DFT results

Task: estimate the SevenNet-0 (machine-learned potential) result for Sr<sub>2</sub>MnF<sub>6</sub> (Cmce, orthorhombic) (remark: without LO-TO splitting).
Answer: highest-frequency Γ mode without LO–TO splitting 386 cm⁻¹